Q: What does HSE06 give for Ta4AlC3 [P63/mmc]?
A: The unit cell volume is 203.2 Å³ and the number of atoms in the cell is 16.

Task: estimate the r²SCAN result for KCrO3F (potassium fluorochromate) [P1].
Answer: unit cell volume 192.5 Å³ and number of atoms in the cell 12